First-principles data

r2SCAN predicts that Sc2MgMnC (P4/mmm, tetragonal) has an interband ε2 at 3 eV of 11 and an interband ε2 at 5 eV of 6.2. r2SCAN predicts that Ba2Au6ZnSi (Fm-3m, cubic) has an interband ε2 at 0.5 eV of 45, an interband ε2 at 0.75 eV of 58, an interband ε2 at 1 eV of 25, an interband ε2 at 1.25 eV of 11, an interband ε2 at 1.5 eV of 6.9 and an interband ε2 at 2 eV of 5.1. r2SCAN gives Hf3Ru4Zn (P4/mmm, tetragonal) an interband ε2 at 3 eV of 19 and an interband ε2 at 5 eV of 12. r2SCAN gives Mg2HfRh4Ga (P4/mmm, tetragonal) an interband ε2 at 0.5 eV of 26, an interband ε2 at 0.75 eV of 28, an interband ε2 at 1 eV of 30, an interband ε2 at 1.25 eV of 29, an interband ε2 at 1.5 eV of 23 and an interband ε2 at 2 eV of 19. r2SCAN predicts that V2RuC (R-3m, rhombohedral) has an interband ε2 at 0.5 eV of 82, an interband ε2 at 0.75 eV of 52, an interband ε2 at 1 eV of 40, an interband ε2 at 1.25 eV of 57, an interband ε2 at 1.5 eV of 52 and an interband ε2 at 2 eV of 28. r2SCAN gives LaSc2Ag2In2 (R-3m, rhombohedral) an interband ε2 at 0.5 eV of 41, an interband ε2 at 0.75 eV of 28, an interband ε2 at 1 eV of 31, an interband ε2 at 1.25 eV of 28, an interband ε2 at 1.5 eV of 22 and an interband ε2 at 2 eV of 18. r2SCAN+rVV10 gives RaCaAs2 (P-6m2, hexagonal) an interband ε2 at 3 eV of 5.1 and an interband ε2 at 5 eV of 8.8. r2SCAN+U predicts that Cu3MgCo4O12 (Im-3, cubic) has an interband ε2 at 0.5 eV of 1.9, an interband ε2 at 0.75 eV of 0.87, an interband ε2 at 1 eV of 0.77, an interband ε2 at 1.25 eV of 2.8, an interband ε2 at 1.5 eV of 4.0 and an interband ε2 at 2 eV of 5.0.